First-principles data

Compound  Symmetry  Theory  Unit-cell volume [Å³]  Number of formula units Z
NaLaSn2O6  No. 121  GGA-PBE  272.7  2